compound & symmetry & case & theory & longest Se–X distance (X = first-shell neighbor) [Å] & mean transverse normal strain [%] \\
\hline
HgAg$_2$GeSe$_2$Te$_2$ & Fmm2, #42 & -1.5% uniaxial strain along [100] & DFT-r2SCAN & 2.795 & 0.520 \\